Calculated properties

Formula	Space group	Method	Remark	Pugh's ductility index (B/G)	vl [km/s]	Transverse sound velocity [km/s]	Average elastic wave velocity vm [km/s]	Debye temperature (ΘD) [K]	Amorphous limit of the lattice thermal conductivity [W/m-K]
triclinic V₂P₄S₁₃	P-1	r²SCAN+rVV10	-	1.80	3.60	2.03	2.26	236	0.52
monoclinic Ba₃Er₂Cu₂PtO₁₀	C2/m	r2SCAN	-	2.09	4.97	2.68	3.00	369	0.98
trigonal CaMgPt₂Ge₂	P-3m1	r2SCAN	metallic, and in good metals electrons carry most of the heat	2.45	4.06	2.09	2.34	261	0.65
Ca3SbP	Pmmn	r²SCAN+rVV10	-	1.57	5.16	3.03	3.36	327	0.67
monoclinic Sc₄CN	P2/m	r2SCAN	metallic, and in good metals electrons carry most of the heat	2.06	6.79	3.69	4.11	477	1.2
orthorhombic Sr₄Ag₃Sn	Pmm2	r2SCAN	metallic, and in good metals electrons carry most of the heat	2.07	3.16	1.71	1.91	178	0.36
triclinic BaGa₂SiSe₆	P1	r²SCAN+rVV10	-	1.99	3.42	1.87	2.09	209	0.45
tetragonal Hf₂MnCo	P4/mmm	r2SCAN	metallic, and in good metals electrons carry most of the heat	1.99	4.61	2.53	2.82	336	0.86